{"compound": "tetragonal Sb2O2(SO4)", "space_group": "I-42d", "method": "DFT (PBE)", "mass per unit volume [g/cc]": 3.41, "energy above the convex hull of competing phases [meV per atom]": 28, "E_coh per atom [eV/atom]": 4.31, "measured": "Sb2O2(SO4) (phase not stated): density 4.9 g/cm³"}